Compound	Symmetry	Theory	Result
hexagonal ReFe3	P63/mmc	PBEsol	unit cell volume 87.73 Å³; number of atoms in the cell 8; volume per atom 10.97 Å³
tetragonal Pd4In3Al	P4/mmm	SevenNet-0 (machine-learned potential)	unit cell volume 137.5 Å³; number of formula units Z 1
CuPt-ordered In2SbAs	-	PET-MAD-S 1.6 (machine-learned potential)	unit cell volume (hexagonal axes) 379.3 Å³; number of formula units Z 3
tetragonal Ba3Bi2O7	I4/mmm	r2SCAN	unit cell volume 424.3 Å³; number of formula units Z 2